First-principles data

RhNbSi (Pnma, orthorhombic), negative charge carriers (e⁻)
functional: r2SCAN + SOC
remark: The undoped crystal's own electrons and holes change the coefficient by 10 μV/K or more up to 10²¹ per cm³ at 300 K, up to 10²¹ at 600 K and up to 10²¹ at 900 K, and the second set's often at heavier doping and lower temperature too. Those values, of which some even have their sign reversed, hang on the overlap, and on giving electrons and holes the same relaxation time. HSE06 gives these bands no gap
thermopower S with 1e+18 carriers/cm³ at room temperature: 11 uV/K
thermopower S with 1e+19 carriers/cm³ at room temperature: 11 uV/K
thermopower S with 1e+20 carriers/cm³ at room temperature: 11 uV/K
thermopower S with 1e+21 carriers/cm³ at room temperature: -4 uV/K

KHSe (R3m)
functional: optPBE-vdW
lowest ω_opt(Γ) (< 0 if imaginary): 88.45 1/cm

ordered Ge0.5Si4.5C (P3m1, trigonal)
functional: r2SCAN+rVV10
V/N: 18.0 A^3/atom

PaNiRbSe3 (Cmcm, orthorhombic)
functional: r2SCAN+rVV10
protactinium 5f band centre (filled states only, valence band top at zero): -1.67 eV
per-atom electron population of the occupied Se(4p) states: 4.5
selenium 4p band centre (filled states only, valence band top at zero): -3.53 eV